formula & space group & functional & result \\
\hline
FrNa2NbO4 & I-42m & DFT-r2SCAN & unit cell volume 296.0 Å³; number of formula units Z 2 \\
trigonal Cd₂PCl & #156 & DFT-PBE & cell volume V (4 atoms) 119.3 Å³; volume per atom 29.83 Å³ \\